Calculated properties

1. Pd5Pt2Cu5 in C2/m: r²SCAN distance between the nearest palladium and copper atoms 2.62 angstrom, minimum Pd–Pd interatomic distance 2.65 angstrom, distance between the nearest platinum and copper atoms 2.65 angstrom